Compound	Space group	System	Method	Remark	Result
Sr4HfO6	R-3c	holes	r2SCAN with spin–orbit coupling	The holes are so heavy that they may hop rather than move in bands, which the calculation assumes	S at carrier concentration 1e+18 cm⁻³ and T = 900 K 866 μV/K; S at carrier concentration 1e+19 cm⁻³ and T = 900 K 668 μV/K; S at carrier concentration 1e+20 cm⁻³ and T = 900 K 469 μV/K; S at carrier concentration 1e+21 cm⁻³ and T = 900 K 273 μV/K
TiSi$_3$C$_4$	#160	at 16 GPa	PBEsol	-	min. optical phonon freq. at Γ (imag. as negative) 90.07 cm^-1